First-principles data

Compound	Symmetry	Functional	Result
Ca2Ag3Au2	C2/m	DFT-r2SCAN	unscreened plasma energy of free electrons 5.11 eV; least unscreened plasma energy over polarisations 4.91 eV; lowest plasmon 8.24 eV; plasmonic quality −ε1/ε2 at 633 nm 0.87; sunlight absorbed by an opaque piece 31 %; daylight through a 10 nm film 39 %
Ca2Cu3Zn	Fmmm	DFT-r2SCAN	unscreened plasma energy of free electrons 5.89 eV; least unscreened plasma energy over polarisations 5.18 eV; lowest plasmon 7.73 eV; plasmonic quality −ε1/ε2 at 633 nm 1.4; sunlight absorbed by an opaque piece 28 %
Zr2Cu5Al	Pbam	DFT-r2SCAN	unscreened plasma energy of free electrons 3.53 eV; least unscreened plasma energy over polarisations 2.76 eV; lowest plasmon 14.53 eV; plasmonic quality −ε1/ε2 at 633 nm 0.20; sunlight absorbed by an opaque piece 42 %; daylight through a 10 nm film 25 %
Au4InGeSb2	Fmmm	DFT-r2SCAN	unscreened plasma energy of free electrons 8.61 eV; least unscreened plasma energy over polarisations 8.20 eV; lowest plasmon 10.08 eV; plasmonic quality −ε1/ε2 at 633 nm 0.88; sunlight absorbed by an opaque piece 16 %; daylight through a 10 nm film 14 %
Ba2CoPtN	P4/mmm	DFT-r2SCAN	unscreened plasma energy of free electrons 1.52 eV; least unscreened plasma energy over polarisations 1.22 eV; lowest plasmon 9.11 eV; sunlight absorbed by an opaque piece 58 %; daylight through a 10 nm film 30 %; width of hyperbolic range 0.00 eV
Ni2Ga	C2/m	DFT-r2SCAN	unscreened plasma energy of free electrons 4.82 eV; least unscreened plasma energy over polarisations 3.30 eV; lowest plasmon 17.48 eV; plasmonic quality −ε1/ε2 at 633 nm 0.51; sunlight absorbed by an opaque piece 37 %; daylight through a 10 nm film 29 %
La2TiRh4Si3	P-4m2	DFT-r2SCAN	unscreened plasma energy of free electrons 2.96 eV; least unscreened plasma energy over polarisations 1.83 eV; lowest plasmon 15.49 eV; sunlight absorbed by an opaque piece 47 %; daylight through a 10 nm film 24 %; width of hyperbolic range 0.00 eV
SrSnBi2	P4/mmm	r²SCAN+rVV10	unscreened plasma energy of free electrons 6.88 eV; least unscreened plasma energy over polarisations 6.08 eV; lowest plasmon 12.53 eV; plasmonic quality −ε1/ε2 at 633 nm 1.3; sunlight absorbed by an opaque piece 21 %; daylight through a 10 nm film 25 %
W2Co	I4/mcm	DFT-r2SCAN	unscreened plasma energy of free electrons 3.30 eV; least unscreened plasma energy over polarisations 3.00 eV; lowest plasmon 22.10 eV; sunlight absorbed by an opaque piece 41 %; daylight through a 10 nm film 14 %; width of hyperbolic range 0.00 eV
BaSrNiCu	R3m	r²SCAN+rVV10	unscreened plasma energy of free electrons 3.30 eV; least unscreened plasma energy over polarisations 3.16 eV; plasmonic quality −ε1/ε2 at 633 nm 0.03; sunlight absorbed by an opaque piece 46 %; daylight through a 10 nm film 36 %
MgCuAl	Imma	DFT-r2SCAN	unscreened plasma energy of free electrons 5.52 eV; least unscreened plasma energy over polarisations 5.43 eV; lowest plasmon 14.36 eV; plasmonic quality −ε1/ε2 at 633 nm 0.59; sunlight absorbed by an opaque piece 28 %; daylight through a 10 nm film 13 %
La2Ni2InAl	Cm	DFT-r2SCAN	unscreened plasma energy of free electrons 2.94 eV; least unscreened plasma energy over polarisations 2.60 eV; lowest plasmon 12.25 eV; sunlight absorbed by an opaque piece 45 %; daylight through a 10 nm film 24 %; width of hyperbolic range 0.00 eV
Sc3RhGa5	Amm2	DFT-r2SCAN	unscreened plasma energy of free electrons 2.67 eV; least unscreened plasma energy over polarisations 1.98 eV; lowest plasmon 14.78 eV; sunlight absorbed by an opaque piece 45 %; daylight through a 10 nm film 20 %; width of hyperbolic range 0.00 eV
MgNiPdAl	F-43m	DFT-r2SCAN	unscreened plasma energy of free electrons 7.43 eV; lowest plasmon 15.86 eV; plasmonic quality −ε1/ε2 at 633 nm 0.57; sunlight absorbed by an opaque piece 33 %; daylight through a 10 nm film 41 %; mean interband ε2 from 800 to 2500 nm 5.3
BaAg5Ga2	Immm	DFT-r2SCAN	unscreened plasma energy of free electrons 5.08 eV; least unscreened plasma energy over polarisations 3.86 eV; lowest plasmon 7.89 eV; plasmonic quality −ε1/ε2 at 633 nm 1.0; sunlight absorbed by an opaque piece 28 %; daylight through a 10 nm film 36 %
CrPd2Pt	P4/mmm	DFT-r2SCAN	unscreened plasma energy of free electrons 5.23 eV; least unscreened plasma energy over polarisations 5.11 eV; lowest plasmon 8.31 eV; plasmonic quality −ε1/ε2 at 633 nm 0.79; sunlight absorbed by an opaque piece 28 %; daylight through a 10 nm film 27 %
NbRuSi	Ima2	DFT-r2SCAN	unscreened plasma energy of free electrons 2.05 eV; least unscreened plasma energy over polarisations 1.34 eV; lowest plasmon 22.84 eV; sunlight absorbed by an opaque piece 43 %; daylight through a 10 nm film 15 %; width of hyperbolic range 0.00 eV
Mn2WAl	Fm-3m	DFT-r2SCAN	unscreened plasma energy of free electrons 3.35 eV; sunlight absorbed by an opaque piece 50 %; daylight through a 10 nm film 26 %; mean interband ε2 from 800 to 2500 nm 24
Y2CuGa	P4/mmm	DFT-r2SCAN	unscreened plasma energy of free electrons 4.21 eV; least unscreened plasma energy over polarisations 4.16 eV; lowest plasmon 13.29 eV; sunlight absorbed by an opaque piece 48 %; daylight through a 10 nm film 28 %; width of hyperbolic range 0.00 eV
ScPtAl4Ge2	R-3m	DFT-r2SCAN	unscreened plasma energy of free electrons 3.86 eV; least unscreened plasma energy over polarisations 2.68 eV; lowest plasmon 16.77 eV; sunlight absorbed by an opaque piece 48 %; daylight through a 10 nm film 17 %; width of hyperbolic range 0.00 eV
MgNi2Zn2	P4/mbm	DFT-r2SCAN	unscreened plasma energy of free electrons 5.19 eV; least unscreened plasma energy over polarisations 4.43 eV; lowest plasmon 14.28 eV; plasmonic quality −ε1/ε2 at 633 nm 0.30; sunlight absorbed by an opaque piece 39 %; daylight through a 10 nm film 35 %
CaNi2Al2	P4/nmm	DFT-r2SCAN	unscreened plasma energy of free electrons 4.87 eV; least unscreened plasma energy over polarisations 3.87 eV; lowest plasmon 13.75 eV; plasmonic quality −ε1/ε2 at 633 nm 0.59; sunlight absorbed by an opaque piece 30 %; daylight through a 10 nm film 32 %
TbGa3	Pm-3m	DFT-r2SCAN	unscreened plasma energy of free electrons 7.10 eV; lowest plasmon 14.32 eV; plasmonic quality −ε1/ε2 at 633 nm 0.36; sunlight absorbed by an opaque piece 29 %; daylight through a 10 nm film 12 %; mean interband ε2 from 800 to 2500 nm 29
Zr3GeP	Cmcm	DFT-r2SCAN	unscreened plasma energy of free electrons 2.59 eV; least unscreened plasma energy over polarisations 2.18 eV; lowest plasmon 17.85 eV; sunlight absorbed by an opaque piece 47 %; daylight through a 10 nm film 29 %; width of hyperbolic range 0.00 eV